Compound	Symmetry	Method	Volume of the conventional unit cell (Z = 4) [Å³]	Volume per atom [Å³]
SrLi2O2	I41/amd, no. 141	vdW-DF2	288.3	14.41